First-principles data

compound	space group	system	method	result
tetragonal Mo5Si3(100) with a cubic Li(100) overlayer	-	-	r²SCAN+rVV10	work per unit area to separate the interface into two free surfaces 2.22 J m-2; minimum distance across the interface d_min 2.47 Å; Φ(film) − Φ(substrate) -1.13 eV
beryllium diphosphide (BeP2)	P21/c, #14	electrons	HSE06 with spin–orbit coupling	thermopower S with 1e+18 carriers/cm³ at 600 K -599 μV/K; thermopower S with 1e+19 carriers/cm³ at 600 K -402 μV/K; thermopower S with 1e+20 carriers/cm³ at 600 K -212 μV/K; thermopower S with 1e+21 carriers/cm³ at 600 K -73 μV/K